Calculated properties

r²SCAN predicts that Rh5Ti4Ca in #123 has a DOS at the Fermi level of 0.73 per eV per atom.

r²SCAN gives Sc6SeS5 in #12 a DOS at the Fermi level of 0.47 per eV per atom.

r²SCAN predicts that YScZn in Pnma has a DOS at the Fermi level of 0.25 per eV per atom.

r²SCAN predicts that GaCaSi in #194 has a DOS at the Fermi level of 0.32 per eV per atom.